| compound | symmetry | theory | mean Bader basin volume (Sc) [Å³] | mean Bader basin volume (Au) [Å³] | mean Bader basin volume (Al) [Å³] |
|---|---|---|---|---|---|
| ScAu2Al2 | P4/nmm | r²SCAN | 13.1 | 32.0 | 7.8 |